Calculated properties

Zn₃Pd₁₂Ta (space group #123) | r2SCAN | interband ε2 averaged over 800–2500 nm 46
CoMgSiO₄ (space group #62), T = 600 K | r2SCAN+U | force from third-order IFCs as % of that from second-order IFCs at classical thermal displacements 19 | percent of heat-carrying phonon scattering due to four-phonon processes 10 | coherences' conductivity κC as a percentage of total lattice thermal conductivity 17